Simulation summary

| Crystal | Space group | Method | Result |
|---|---|---|---|
| full-Heusler Ni2MnSb | - | DFT (PBEsol) | conventional cell volume (Z = 4) 212.3 Å³ |
| TiSe2 | I41/amd | DFT (PBEsol) | conventional cell volume 255.7 Å³; number of formula units Z 4; volume per atom 21.31 Å³ |
| CrAuF6 | P-1 | r2SCAN+U | conventional cell volume (Z = 1) 105.4 Å³; volume per atom 13.18 Å³ |
| C36H42O2 | P-1 | r2SCAN+rVV10 | conventional cell volume 634.4 Å³; number of formula units Z 1 |